formula & space group & method & result \\
\hline
Cs2Cu3ScF12 & No. 12 & r2SCAN & spontaneous magnetization 0.083 T; spin polarization at EF -42 % \\
Ti4Nb2In & No. 12 & r2SCAN & spontaneous magnetization 0.43 T; spin polarization at EF 16 % \\
UPu4S10 & I4/m & r2SCAN & spontaneous magnetization 0.62 T \\
ZrFeCo & Imma & r2SCAN & spontaneous magnetization 0.75 T; spin polarization at EF -14 % \\
Sc5CuAl4 & No. 123 & r2SCAN & spontaneous magnetization 0.001 T; spin polarization at EF 12 % \\
Co5Si2B & No. 140 & r2SCAN & spontaneous magnetization 0.76 T; spin polarization at EF -35 % \\
Sc2Ni9Cu & No. 123 & r2SCAN & spontaneous magnetization 0.26 T; spin polarization at EF -71 % \\
Co14NiPt & No. 38 & r2SCAN & spontaneous magnetization 1.73 T; spin polarization at EF -69 % \\